First-principles data

hybrid DFT (HSE06) gives CaBi2O6 in P-31m (+1% biaxial strain in the (10-10) plane) a hole effective mass m_h* harmonically averaged over directions of 3.960 m_e, a total energy per atom referenced to zero strain of 1.010 meV atom⁻¹ and an average in-plane normal stress (+ tensile, − compressive) of 1.345 GPa.
DFT (PBEsol) gives orthorhombic HgMgS₂ in Pmn2₁ (remark: doubtful) a hole effective mass m_h* harmonically averaged over directions of 0.637 m_e.
vdW-DF3-opt1 predicts that Ir2Bi2SeS in P21 (remark: doubtful) has a hole effective mass m_h* harmonically averaged over directions of 0.357 m_e.
SCAN+rVV10 predicts that orthorhombic Al₂LuN₃ in Imm2 has a hole effective mass m_h* harmonically averaged over directions of 1.512 m_e.
DFT (PBEsol) predicts that triclinic Li₂Nb₅O₁₆Ta in P1 has a hole effective mass m_h* harmonically averaged over directions of 1.915 m_e, a polycrystalline shear modulus in the Voigt-Reuss-Hill approximation of 57.50 GPa, a VRH-averaged elastic modulus E of 145.7 GPa, a Γ-point frequency of the computational cell's topmost phonon branch of 880.0 1/cm, a mixing energy relative to LiTa₃O₈ and LiNb₃O₈ in the C2/c structure of 1.763 meV atom⁻¹ and a VRH Poisson's ratio of 0.267.
DFT (LDA) predicts that cubic F₈Hg₃Sr in Pm3̄m (remark: doubtful) has a hole effective mass m_h* harmonically averaged over directions of 2.268 m_e.
r²SCAN+D3(BJ) predicts that monoclinic C₂H₆N₄Se₂ in P2₁/c (under an applied pressure of 1.5 GPa) has a hole effective mass m_h* harmonically averaged over directions of 1.299 m_e.
HLE17 predicts that HfZrS3Se in Cm has a hole effective mass m_h* harmonically averaged over directions of 0.542 m_e.